Computed values

crystal  symmetry  functional  result
Sb2Se2Te  R-3m  vdW-DF3-opt1  unit cell volume (hexagonal axes, 15 atoms) 424.7 Å³; volume per atom 28.31 Å³
Be4C3Zr  R-3m  PBE  volume of the unit cell (hexagonal axes) 202.8 Å³; number of atoms in the cell 24; volume per atom 8.450 Å³
Ru3Si  Fm-3m  r²SCAN+rVV10  cell volume (Z = 4) 215.4 Å³
O5Ti2Tl2  C2/m  r2SCAN  unit cell volume 291.8 Å³; number of formula units Z 2
Mn2O6TiZr  R3  MACE-MPA-0 (machine-learned potential)  conventional cell volume (hexagonal axes) 366.8 Å³; number of atoms in the cell 30
Ge2Sb2Se6Sn  R3m  rev-vdW-DF2  unit-cell volume (hexagonal axes) 856.5 Å³; number of formula units Z 3
AlAsInSb  P4/mmm  SCAN  volume of the unit cell 92.28 Å³; number of formula units Z 1; volume per atom 23.07 Å³
Pd3Sb2Sn3  R-3m  PBEsol  conventional cell volume (hexagonal axes) 504.9 Å³; number of formula units Z 3